Simulation summary

[evGW@r2SCAN] RbSe (rubidium selenide) (Immm), lattice parameters set to KSe values: computed band gap = 3.91 eV
[HSE] K₃CoC₆N₆ (P2₁/c): computed band gap = 6.86 eV
[HSE] HfTi3CN2 (P1), -1.6% uniaxial strain along [100]: computed band gap = 0.00 eV
[r2SCAN+rVV10] C₁₂H₁₆N₂O₄S₂ (P2₁): computed band gap = 2.77 eV
[HISS] GaBiTe₂ (gallium bismuth telluride) (C2/m): computed band gap = 0.51 eV
[HSE] KLiBaGeO4 (I-4): computed band gap = 5.77 eV
[DD-RSH-CAM with spin-orbit coupling] Li₂Sn₂Se₃ (lithium tin selenide) (C2/c): computed band gap = 0.91 eV
[HSE] ZrTi₂S (zirconium titanium sulfide) (Cmcm): computed band gap = 0.00 eV
[DFT-LDA] Bi3S3O2 (I4/mmm): computed band gap = 0.29 eV
[rVV10] AsP7 (P1) (remark: doubtful: the gap is so narrow that the bands may be crossed or inverted): computed band gap = 0.06 eV
[r2SCAN+rVV10] Bi₂La₆SbSe₃ (C2/m): computed band gap = 0.00 eV
[DD-r2SCANH] PbZrSi2O7 (C2), on the lattice of CaZrSi2O7: computed band gap = 5.97 eV